First-principles data

TlGaSe2 in I222 | DFT (PBE) | unit cell volume 438.8 Å³ | number of atoms in the cell 16 | volume per atom 27.42 Å³
HfOS in P2_13 | hybrid DFT (HSE06) | volume of the unit cell (Z = 4) 183.0 Å³
NaCuSeF in P4/nmm | r2SCAN+rVV10 | volume of the unit cell (Z = 2) 136.1 Å³
SbAl3N4 in P-43m | LAK | cell volume 99.95 Å³ | number of atoms in the cell 8 | volume per atom 12.49 Å³
CsMnCl3 in Pm-3m | r2SCAN+U+rVV10 | volume of the unit cell 132.1 Å³ | number of formula units Z 1
KNa3GeNb2TeO12 in C2/m | DFT (r2SCAN) | unit cell volume (Z = 2) 537.2 Å³
AgPN2 in I-42d | DFT (LDA) | volume of the unit cell 170.0 Å³ | number of formula units Z 4
GeSi2 in C2/m | DFT (PBE) | volume of the unit cell 516.4 Å³ | number of formula units Z 8
Al8P5As2Sb in R3m | GFN1-xTB (tight binding) | cell volume V (hexagonal axes) 1048 Å³ | number of formula units Z 3
Li2YSbS4 in I-4m2 | SCAN | unit cell volume (16 atoms) 326.2 Å³
cubic CsPbCl3 in Pm-3m | DFT (LDA) | cell volume (Z = 1) 167.7 Å³
SrMgSi3 in I-4m2 | DFT (r2SCAN) | unit cell volume 210.8 Å³ | number of formula units Z 2 | volume per atom 21.08 Å³